Simulation summary

## Ba2 La1 O9 Ti3 (Cmmm)
r²SCAN+U results
mean Bader atomic volume of barium: 20.4 Å^3
mean Bader atomic volume of lanthanum: 17.8 Å^3
mean Bader atomic volume of titanium: 7.0 Å^3
mean Bader atomic volume of oxygen: 12.1 Å^3

## Cl9 Fe2 Rb3 (P-3m1)
r²SCAN+U+rVV10 results
maximum sphere-projected spin moment: 3.97 Bohr magnetons

## S6 Ta1 V1 (Pm)
r2SCAN results
shear elastic modulus: 23 GPa
Young's modulus: 58 GPa

## Ag2 La3 Mg1 (P4/mmm)
r2SCAN results
spin polarization at E_F: -11 %

## CdS (11-20) (P6_3mc)/Ba2ZnAs2 (010) (Ibam) heterointerface
r²SCAN+rVV10 with HSE06 band edges results
valence band offset of CdS with respect to Ba2ZnAs2: -0.700 eV
conduction band offset of CdS with respect to Ba2ZnAs2: 0.375 eV

## AgAu2O4 (I41/a)
HSE06 results
calculated energy gap: 1.34 eV

## ThMn12-type YFe12 (I4/mmm)
r2SCAN results
calculated energy gap: 0.00 eV

## Cr1 Ga1 S3 (C2/c), temp. 600 K
r2SCAN results
cubic anharmonic force as a percentage of the harmonic force at classical thermal displacements: 23
percent 4-phonon contribution to τ⁻¹ of heat-carrying phonons: 16
percentage of κ_lat carried by phonon coherences: 10